{"formula": "LiZr₇Zn₈", "sg": "P4/mmm", "xc": "r²SCAN", "unit-cell volume [Å³]": 287.5, "number of formula units Z": 1, "volume per atom [Å³]": 17.97}
{"formula": "URh5Al2", "sg": "I4/mmm", "xc": "MACE-MPA-0 (machine-learned potential)", "unit cell volume [Å³]": 239.3, "number of formula units Z": 2, "volume per atom [Å³]": 14.96}
{"formula": "CaMgLa₂", "sg": "Pmm2", "xc": "MS0", "unit cell volume [Å³]": 136.8, "number of atoms in the cell": 4, "volume per atom [Å³]": 34.19}
{"formula": "K4Re2OCl10", "sg": "I4/mmm", "xc": "r2SCAN+rVV10", "unit cell volume [Å³]": 851.0, "number of atoms in the cell": 34, "volume per atom [Å³]": 25.03}
{"formula": "Ru4GeSi", "sg": "Pmn21", "xc": "r²SCAN", "cell volume V [Å³]": 160.5, "number of formula units Z": 2, "volume per atom [Å³]": 13.37}
{"formula": "Au₄S", "sg": "P-1", "xc": "r2SCAN+rVV10", "volume of the conventional unit cell [Å³]": 1546, "number of formula units Z": 16}
{"formula": "Sm₃InS₆", "sg": "Pnnm", "xc": "r²SCAN", "conventional cell volume (Z = 4) [Å³]": 894.4, "volume per atom [Å³]": 22.36}
{"formula": "ordered Sn₀.₅Si₀.₅O₂", "sg": "Immm", "xc": "MACE-MPA-0 (machine-learned potential)", "volume of the unit cell (48 atoms) [Å³]": 495.2}